Calculated properties

Crystal	Symmetry	Functional	Result
AgMnS₂	P6₃/mmc, no. 194	DFT-r2SCAN	unit cell volume 160.6 Å³; number of formula units Z 2; volume per atom 20.07 Å³
NaLiMgSnSe4	P21	r2SCAN+rVV10	cell volume V (Z = 2) 439.4 Å³
Ag24NiSb7O32	C2	DFT-r2SCAN	unit cell volume 1746 Å³; number of atoms in the cell 128; volume per atom 13.64 Å³
La₂Ru₂GeSi	P4mm, no. 99	DFT-r2SCAN	unit cell volume 131.4 Å³; number of formula units Z 1; volume per atom 21.89 Å³